First-principles data

crystal & space group & case & theory & remark & net magnetic moment [μB/atom] & measured \\
\hline
NbTa$_{2}$Ti$_{2}$C$_{5}$ & R3m, no. 160 & - & r2SCAN & - & 0.00 & - \\
Cu2MnIn & Fm-3m & - & r2SCAN & - & 1.00 & saturation moment per atom 1.01 μB (L2_1 (Heusler), per Mn atom, from saturation magnetisation at 0 K, magnetic measurements) \\
sulvanite NbCu$_{3}$S$_{4}$ & P-43m, no. 215 & - & r2SCAN & - & 0.00 & - \\
IrCuO$_{2}$ & Pmmm, no. 47 & - & r2SCAN & - & 0.00 & - \\
PuIn$_{3}$S$_{6}$ & P2$_{1}$/m, no. 11 & - & r2SCAN & - & 0.50 & - \\
Ni$_{2}$CoFe$_{3}$Ge$_{3}$ & Amm2, no. 38 & - & PBEsol & - & 0.81 & - \\
PdLa$_{2}$ & C2/m, no. 12 & - & BEEF-vdW & - & 0.00 & - \\
Ti6Pd5Sn & Cmmm & - & r2SCAN & - & 0.00 & - \\
layered CrLiO$_{2}$ & - & +1.6% uniaxial deformation along [0001] & HSE03 & not the ground state & 0.75 & - \\
NiY$_{2}$Ge & - & (010)-cut slab, slab thickness of about 8 Å, indexed in the ordered cell, Ni atoms nearest the surface replaced with Fe & r2SCAN & - & 0.22 & - \\
Rb2CrF5 & P4/mmm & +4.5% biaxial strain in the (001) plane, other dimensions held & r2SCAN & - & 0.00 & - \\
ZrInTbS$_{5}$ & Pnma, no. 62 & - & r2SCAN+rVV10 & 4f moments left out & 0.00 & - \\
FeGeF$_{7}$ & P2$_{1}$/c, no. 14 & - & r2SCAN+U+rVV10 & - & 0.00 & - \\
Sr4Cu3Mn2O4S4 & Ibam & - & r2SCAN & - & 0.00 & - \\
Ir$_{2}$VNbCa & I-4m2, no. 119 & - & r2SCAN & - & 0.05 & - \\
OsAg$_{2}$BaCl$_{8}$ & P-1, no. 2 & - & r2SCAN+rVV10 & - & 0.00 & - \\
BiGdO$_{3}$ & R-3, no. 148 & - & r2SCAN & - & 0.00 & - \\
K4PaPu3Te8 & R-3m & - & r2SCAN+rVV10 & - & 1.06 & - \\
FeBaF$_{4}$ & Cmc2$_{1}$, no. 36 & - & HSEsol & - & 0.00 & - \\
Gd3InO6 & Cmc21 & - & r2SCAN & - & 0.00 & - \\
Ni$_{2}$Mn$_{3}$WP$_{6}$O$_{24}$ & P1, no. 1 & - & r2SCAN+U & - & 0.25 & - \\
La$_{2}$O$_{3}$ & Pnma, no. 62 & - & r2SCAN & - & 0.00 & - \\
Cu$_{3}$Si$_{2}$ & R-3m, no. 166 & - & r2SCAN & - & 0.00 & - \\
Fe$_{2}$TaHf & Fm-3m, no. 225 & - & r2SCAN & - & 0.00 & - \\
NpCdO$_{4}$ & Cmmm, no. 65 & - & r2SCAN+U & - & 0.00 & - \\
NbI$_{5}$Br & Cm, no. 8 & - & r2SCAN+rVV10 & - & 0.00 & - \\
Be$_{2}$ZnLi$_{2}$O$_{4}$ & Cm, no. 8 & - & r2SCAN & - & 0.00 & - \\
NiV$_{6}$Si & Pm-3, no. 200 & - & r2SCAN & - & 0.35 & - \\
Sc7Au2Se2 & Imm2 & - & r2SCAN & - & 0.19 & - \\
NbTiEuNaO$_{6}$F & Imma, no. 74 & - & r2SCAN & - & 0.55 & - \\
CrAgIO$_{6}$ & P-31c, no. 163 & - & r2SCAN & - & 0.22 & - \\
IrCo$_{3}$Zn$_{2}$S$_{8}$ & R-3m, no. 166 & - & r2SCAN & - & 0.00 & - \\